At the r²SCAN+rVV10 level, RbAgTmCl₅ (No. 15) shows an effective mass of electrons at an angle of 4° to [101] of 0.42 mₑ, a conduction-band effective mass along b of 0.50 mₑ and an effective mass of electrons at an angle of 13° to [101̄] of 0.84 mₑ.